AgV₇ (Im3̄m) by PET-OMAD-S (machine-learned potential) → shear modulus (Hill average) 50.24 GPa, Young's modulus (Hill average) 137.4 GPa, elastic constant C11 235.9 GPa, elastic constant C12 142.2 GPa, elastic constant C44 52.64 GPa, Poisson's ratio (Hill average) 0.368
Au₆CuSn (P4/mmm) by r2SCAN → bulk modulus 130 GPa
MnO₃Si (C2/c), neutral O vacancy (V_O), 8f position, fractional coordinates 0.13, 0.26, 0.14, oxygen-rich environment by r2SCAN+U → change of net moment 0.0 μB
CeNp3S4 (Cmmm) by r2SCAN → nearest neighbours (Np–S) 2.81 Å, nearest neighbours (Ce–S) 2.87 Å
Pd2AuTe6 (P-31m), (0001) surface by optB86b-vdW → work function 4.95 eV
Ba₂Ge₄Pd₅ (Cmce) by r2SCAN → states at the Fermi level 0.37 per eV per atom
Al₂CuPTe₂ (I4̄m2) by HSE06 → computed band gap 1.58 eV
Ba3HfF10 (Cmcm), neutral Hf vacancy, Hf-rich by r2SCAN → change of net moment 0.0 μB
RbKAl2Br8 (R-3) by r2SCAN+rVV10 → mean Bader basin volume (Rb) 31.0 Å³, mean Bader basin volume (K) 22.8 Å³, mean Bader basin volume (Al) 5.3 Å³, mean Bader basin volume (Br) 42.8 Å³
CoSc₄Te (P2₁/m) by r2SCAN → mean Bader charge (Sc) 1.16 e, mean Bader charge (Co) -2.92 e, mean Bader charge (Te) -1.71 e
AcCa₂CuS₄ (Cmcm) by r2SCAN → electron density of states mass 0.53 m_e, effective density of conduction states at 300 K 9.6e+18 per cm³, distance to the next conduction band 0.30 eV, hole mass 1.3 m_e, hole density of states mass 1.8 m_e, effective density of valence states at 300 K 6.2e+19 per cm³
AlI₅Sr₅ (C2/m) by r2SCAN+rVV10 → electrons per atom (filled shells, Al 3p) 4.1, band centre from the valence band top (filled shells, Al 3p) -0.33 eV, electrons per atom (filled shells, I 5p) 5.7, band centre from the valence band top (filled shells, I 5p) -4.90 eV